crystal & symmetry & functional & remark & total spin moment per formula unit [μB] \\
\hline
SrMg2Cu9 & P63/mmc & DFT-r2SCAN & - & 0.00 \\
tetragonal As2CoFeTh & P4/nmm & DFT-r2SCAN & - & 0.00 \\
rhombohedral zinc cyanamide (ZnCN2) & R-3m & DFT-HSE06 & - & 0.00 \\
tetragonal BeIr2 & I4/mcm & DFT-PBE & - & 0.00 \\
cubic double perovskite CoO6Pb2Te & - & DFT-HSE06 & not the ground state & 3.0 \\
triclinic Ag17Te2 & P-1 & r2SCAN+rVV10 & - & 0.00 \\
orthorhombic Cr3F8 & Immm & DFT-r2SCAN & - & 0.00 \\
orthorhombic P4Sr5 & Cmce & DFT-r2SCAN & - & 0.00 \\
monoclinic O4SiYb2 & C2/m & DFT-r2SCAN & - & 0.00 \\
orthorhombic Co2HfSn2 & Pmmn & DFT-r2SCAN & - & 0.70 \\
orthorhombic N4Ti3W & Pmm2 & DFT-r2SCAN & another spin order may be lower & 1.89 \\
orthorhombic Ce5CoLaSn2 & Amm2 & AM05+SOC & - & 0.40 \\